compound; theory; rms displacement of Rb along c at 298 K [Å]; rms vibrational amplitude of rubidium in a direction perpendicular to c at 298 K [Å]; rms displacement of Hf along c at 298 K [Å]; rms vibrational amplitude of hafnium in a direction perpendicular to c at 298 K [Å]; rms displacement of P along c at 298 K [Å]; rms vibrational amplitude of phosphorus in a direction perpendicular to c at 298 K [Å]
NZP-type RbHf2(PO4)3; r2SCAN meta-GGA; 0.084; 0.214; 0.058; 0.065; 0.068; 0.071